DFT results

[r²SCAN] orthorhombic LiRhGeO4 in Imma, orthorhombic, element: Li: energy above rivals once emptied of Li = 213 meV per atom